DFT results

compound & space group & system & theory & remark & result \\
\hline
C20H12CuN2O4 & C2/c, #15 & - & r2SCAN+rVV10 & - & magnetization 0.030 T \\
YSc3O6 & P21/m, #11 & - & HSE06 & - & high-frequency relative permittivity 4.19; refractive index n 2.05; double refraction 0.072; sub-bandgap reflectance 0.118; electronic part of the polarisability (αel) 14.2 Å³ per formula unit \\
Ga27As26N & P1 & As on Ga's site, site 1a at 0.26 0.52 0.93 & r2SCAN with HSE06 band edges & further charges may be stable & PL FWHM (300 K, electron capture, initial charge +2) 0.22 eV \\
HgZn2Te3 (010) & Cc, #9 & 19.8 Å thick layer & r2SCAN & - & valence band maximum below the vacuum level 5.28 eV \\
tetragonal Cu2CdSiTe4 (001) with a SiC (100) (F-43m) overlayer & - & - & r2SCAN+rVV10 & - & work of separation 2.24 J/m²; smallest cross-interface atomic separation 2.03 Å; interface dipole potential 2.28 eV \\
Sr5Mn3O12F & P63/m, #176 & - & r2SCAN+U shifted to the HSE06 gap & - & direct absorption onset at α = 1 μm⁻¹ 3.57 eV; computed blueshift of the absorption onset from the bandgap 0.00 eV; direct absorption onset at α = 10 μm⁻¹ 3.74 eV; α at 589 nm (direct transitions only) 0.00 per μm; ideal solar cell efficiency for a 0.5 μm thick absorber with direct absorption only 1.0 % \\
Sr2MnO3 & Immm, #71 & - & r2SCAN+rVV10 & - & net spin moment 0.59 μB per atom \\
Gd2SbI2 & P-3m1, #164 & - & r2SCAN+rVV10 & - & fraction of daylight transmitted by a 10-nm-thick film 52 %; spectral width of the hyperbolic regime 0.54 eV; average interband ε₂ between 800 and 2500 nm 2.0 \\
Y3Al4Si6 & P-3m1, #164 & - & r2SCAN & metallic, and in good metals electrons carry most of the heat & Pugh's ductility index (B/G) 1.91; longitudinal wave speed cL 6.41 km s⁻¹; vt 3.56 km s⁻¹; average speed of sound 3.96 km s⁻¹; Debye temp. 436 K; glass limit of κ_lat 1.0 W/(m·K) \\
AlVSbO6 & P42nm, #102 & - & r2SCAN+U & - & largest phonon frequency in the Brillouin zone 821 cm^-1; mean vibrational frequency 440 cm^-1; equivalent Debye temperature for the first phonon frequency moment 844 K; maximum phonon gap width Δω_max 0 cm^-1; vibrational energy at 0 K 81.8 meV/atom; gravimetric heat capacity at constant volume (298 K) 0.522 kJ/(kg K) \\
ordered Cs0.5K0.5C & Pnma, #62 & - & r2SCAN & - & cesium 5p occupation number per atom 5.9; centroid of the occupied Cs 5p PDOS (E_VBM = 0) -8.15 eV; potassium 3p occupation number per atom 6.0; centroid of the occupied K 3p PDOS (E_VBM = 0) -13.02 eV; carbon 2p occupation number per atom 3.3; centroid of the occupied C 2p PDOS (E_VBM = 0) -1.14 eV \\
MgGaO(BO3) & Pnma, #62 & - & r2SCAN & - & average frequency weighted by the Mg partial VDOS 336 cm^-1; average frequency weighted by the Ga partial VDOS 229 cm^-1; average frequency weighted by the B partial VDOS 913 cm^-1; average frequency weighted by the O partial VDOS 516 cm^-1 \\